## La4PtAsTe2 (P2/m)
r2SCAN+rVV10 results
unscreened Drude plasma frequency ħω_p: 2.26 eV
lowest bare plasma energy over all polarisations: 1.74 eV
lowest volume plasmon energy E_p: 13.57 eV
percentage of solar radiation absorbed by an opaque slab: 66 %
T_vis of a 10 nm film: 56 %
width of the hyperbolic region: 0.00 eV

## NaPd2PtSi2 (Imm2, no. 44)
r2SCAN results
unscreened Drude plasma frequency ħω_p: 3.29 eV
lowest bare plasma energy over all polarisations: 3.19 eV
lowest volume plasmon energy E_p: 16.79 eV
plasmonic quality factor −ε_1/ε_2 at 633 nm: 0.27
percentage of solar radiation absorbed by an opaque slab: 46 %
T_vis of a 10 nm film: 33 %

## Pt2B (Fm-3m, no. 225)
r2SCAN results
unscreened Drude plasma frequency ħω_p: 8.10 eV
lowest volume plasmon energy E_p: 15.59 eV
plasmonic quality factor −ε_1/ε_2 at 633 nm: 0.13
percentage of solar radiation absorbed by an opaque slab: 32 %
T_vis of a 10 nm film: 24 %
average interband dielectric loss factor ε″ over the 800–2500 nm band: 13

## La3Ni2Pd2Si4 (Immm, no. 71)
r2SCAN results
unscreened Drude plasma frequency ħω_p: 3.47 eV
lowest bare plasma energy over all polarisations: 3.12 eV
lowest volume plasmon energy E_p: 14.36 eV
plasmonic quality factor −ε_1/ε_2 at 633 nm: 0.11
percentage of solar radiation absorbed by an opaque slab: 46 %
T_vis of a 10 nm film: 39 %

## Hf8CN4 (R-3m, no. 166)
r2SCAN results
unscreened Drude plasma frequency ħω_p: 3.50 eV
lowest bare plasma energy over all polarisations: 3.25 eV
lowest volume plasmon energy E_p: 18.79 eV
percentage of solar radiation absorbed by an opaque slab: 46 %
T_vis of a 10 nm film: 25 %
width of the hyperbolic region: 0.00 eV

## MgPtAu (Cm, no. 8)
r2SCAN results
unscreened Drude plasma frequency ħω_p: 6.27 eV
lowest bare plasma energy over all polarisations: 5.12 eV
plasmonic quality factor −ε_1/ε_2 at 633 nm: 0.36
percentage of solar radiation absorbed by an opaque slab: 36 %
T_vis of a 10 nm film: 28 %
width of the hyperbolic region: 0.00 eV

## SrNi5P2 (Immm, no. 71)
r2SCAN results
unscreened Drude plasma frequency ħω_p: 3.16 eV
lowest bare plasma energy over all polarisations: 2.73 eV
lowest volume plasmon energy E_p: 16.59 eV
plasmonic quality factor −ε_1/ε_2 at 633 nm: 0.22
percentage of solar radiation absorbed by an opaque slab: 43 %
T_vis of a 10 nm film: 33 %

## BaMgInGa2 (I-4m2, no. 119)
r2SCAN results
unscreened Drude plasma frequency ħω_p: 4.08 eV
lowest bare plasma energy over all polarisations: 3.43 eV
lowest volume plasmon energy E_p: 11.35 eV
percentage of solar radiation absorbed by an opaque slab: 44 %
T_vis of a 10 nm film: 21 %
width of the hyperbolic region: 0.00 eV

## Sc4GaS3 (I4/mmm, no. 139)
r2SCAN results
unscreened Drude plasma frequency ħω_p: 3.38 eV
lowest bare plasma energy over all polarisations: 3.13 eV
lowest volume plasmon energy E_p: 12.31 eV
percentage of solar radiation absorbed by an opaque slab: 52 %
T_vis of a 10 nm film: 39 %
width of the hyperbolic region: 0.00 eV

## Zr7Co2Au2 (Imm2, no. 44)
r2SCAN results
unscreened Drude plasma frequency ħω_p: 2.46 eV
lowest bare plasma energy over all polarisations: 1.51 eV
lowest volume plasmon energy E_p: 14.89 eV
plasmonic quality factor −ε_1/ε_2 at 633 nm: 0.14
percentage of solar radiation absorbed by an opaque slab: 40 %
T_vis of a 10 nm film: 23 %

## Ca3LaIr (C2/m, no. 12)
r2SCAN results
unscreened Drude plasma frequency ħω_p: 2.09 eV
lowest bare plasma energy over all polarisations: 1.72 eV
lowest volume plasmon energy E_p: 9.57 eV
plasmonic quality factor −ε_1/ε_2 at 633 nm: 0.60
percentage of solar radiation absorbed by an opaque slab: 44 %
T_vis of a 10 nm film: 51 %

## CaLaNi4 (F-43m)
r2SCAN results
unscreened Drude plasma frequency ħω_p: 3.20 eV
lowest volume plasmon energy E_p: 9.98 eV
plasmonic quality factor −ε_1/ε_2 at 633 nm: 0.17
percentage of solar radiation absorbed by an opaque slab: 41 %
T_vis of a 10 nm film: 26 %
average interband dielectric loss factor ε″ over the 800–2500 nm band: 45

## Sc2Ga2Sn (P4/mbm, no. 127)
r2SCAN results
unscreened Drude plasma frequency ħω_p: 3.09 eV
lowest bare plasma energy over all polarisations: 3.00 eV
lowest volume plasmon energy E_p: 14.51 eV
percentage of solar radiation absorbed by an opaque slab: 42 %
T_vis of a 10 nm film: 18 %
width of the hyperbolic region: 0.00 eV

## LaNiZn (C2/m, no. 12)
r2SCAN results
unscreened Drude plasma frequency ħω_p: 3.30 eV
lowest bare plasma energy over all polarisations: 2.88 eV
lowest volume plasmon energy E_p: 12.25 eV
plasmonic quality factor −ε_1/ε_2 at 633 nm: 0.24
percentage of solar radiation absorbed by an opaque slab: 40 %
T_vis of a 10 nm film: 28 %

## Na2YF6 (P-62m, no. 189)
r2SCAN results
unscreened Drude plasma frequency ħω_p: 0.87 eV
lowest bare plasma energy over all polarisations: 0.57 eV
lowest volume plasmon energy E_p: 1.58 eV
transparency window width above the plasmon energy: 8.79 eV
percentage of solar radiation absorbed by an opaque slab: 79 %
T_vis of a 10 nm film: 99 %

## Rh3In (I4/mmm, no. 139)
r2SCAN results
unscreened Drude plasma frequency ħω_p: 2.84 eV
lowest volume plasmon energy E_p: 21.04 eV
plasmonic quality factor −ε_1/ε_2 at 633 nm: 0.28
percentage of solar radiation absorbed by an opaque slab: 31 %
T_vis of a 10 nm film: 13 %
width of the hyperbolic region: 0.00 eV